First-principles data

We ran r2SCAN+rVV10 on K2LiTiAs2 in Ibam and found that its mean Bader effective charge Q_B of K is 0.74 e, its mean Bader effective charge Q_B of Li is 0.87 e, its mean Bader effective charge Q_B of Ti is 1.34 e and its mean Bader effective charge Q_B of As is -1.85 e.
When As₄Se₄IBr₃ in Cm is calculated with r2SCAN+D3(BJ), the ρ is 4.912 g/cm^3, the ⟨d_NN⟩ is 2.605 Å, the lattice parameter along the a axis is 12.99 Å, the lattice parameter b is 7.625 Å, the lattice parameter c is 9.227 Å and the lattice angle β of the conventional cell is 133.4 °.
We ran HSE06+SOC on the AlN/In₀.₀₆₂₅Al₀.₇₅Ga₀.₁₈₇₅N heterojunction, coherently strained to (0001)-oriented AlN and found that its conduction band discontinuity ΔE_c (positive if higher in the second layer) is -0.759 eV, its calculated band gap E_g of the first layer is 5.636 eV and its calculated band gap E_g of the second layer is 4.446 eV.
We ran r2SCAN+U+rVV10 on CeVI₆ (cerium vanadium iodide) in P3̄1m and found that its E_hull is 53 meV per atom, its ρ is 4.90 g/cm^3 and its formation enthalpy with spin-orbit coupling is -1.064 eV/atom.